{"compound": "(0001)-oriented BiO6ScTe surface", "space_group": "P-31c", "system": "terminated by a half-occupied layer of Bi over 3 O", "method": "r²SCAN", "surface energy [J/m2]": 0.7}
{"compound": "LuRu3B2", "space_group": "P6/mmm", "system": "(20-21) surface", "method": "r²SCAN", "surface energy [J/m2]": 2.4}
{"compound": "(100)-oriented NiPPd surface", "space_group": "P4/nmm", "system": "10.7 Å film", "method": "GGA-PBEsol", "surface energy [J/m2]": 1.0}
{"compound": "(102)-oriented silver sulfide surface", "space_group": "Cmcm", "method": "r²SCAN", "surface energy [J/m2]": 0.3}
{"compound": "(02-21)-oriented Mg3MnNi8 surface", "space_group": "R3m", "method": "r²SCAN", "surface energy [J/m2]": 1.9}
{"compound": "(1-10)-oriented C18H20N4NiO6 surface", "space_group": "P-1", "system": "terminated by H (out of H2O) over H, a half-occupied layer of C, C, H (out of CH), C, H, C (out of CH), H, a half-occupied layer of C, CO, H, HO (out of H2O) and N", "method": "r2SCAN+rVV10", "surface energy [J/m2]": 0.2}
{"compound": "LiMgCuAl", "space_group": "F-43m", "system": "(111) surface", "method": "GGA-PBEsol", "surface energy [J/m2]": 1.1}
{"compound": "(321)-oriented BaCd surface", "space_group": "Pm-3m", "method": "r²SCAN", "remark": "perhaps lowered by a distortion", "surface energy [J/m2]": 0.5}
{"compound": "Ir2PdGa3", "space_group": "P4/mmm", "system": "(101) surface, 8.4 Å film", "method": "HSE", "remark": "doubtful: it includes the strain energy of another functional's geometry", "surface energy [J/m2]": 1.9}
{"compound": "C18H36La2O18S6", "space_group": "P-1", "system": "(01-1) surface, ending in H (out of CH2) over O, H (out of H2S), half a plane of H, HS (out of H2S), CH (out of CH2) and CO", "method": "r2SCAN+rVV10", "surface energy [J/m2]": 0.3}
{"compound": "(110)-oriented Cl5CoCs3 surface", "space_group": "I4/mcm", "system": "terminated by a half-occupied layer of Cs2Cl2 over Cs", "method": "r2SCAN+U+rVV10", "surface energy [J/m2]": 0.3}
{"compound": "(121)-oriented Cu4Hf3Si4 surface", "space_group": "Immm", "method": "r²SCAN", "surface energy [J/m2]": 1.5}
{"compound": "ScNiB4", "space_group": "Pbam", "system": "(121) surface, no spin", "method": "r²SCAN", "surface energy [J/m2]": 2.2}
{"compound": "(001)-oriented platinum disulfide surface", "space_group": "Fd-3m", "system": "10.0 Å film", "method": "GGA-PBEsol", "surface energy [J/m2]": 0.9}
{"compound": "(100)-oriented CaCoGe2Ni surface", "space_group": "I-4m2", "system": "4.0 Å film", "method": "PET-OMat-S (machine-learned potential)", "surface energy [J/m2]": 1.1}
{"compound": "(201)-oriented B2Ti3 surface", "space_group": "P4/mbm", "method": "r²SCAN", "surface energy [J/m2]": 2.5}